## Ba6 Mn1 Ni1 (P-31c)
PBEsol results
remark: not the ground state
unit cell volume: 730.2 Å³
number of atoms in the cell: 16

## In4 S1 Se1 Te2 (P3m1)
LDA results
unit cell volume: 240.2 Å³
number of formula units Z: 1
volume per atom: 30.02 Å³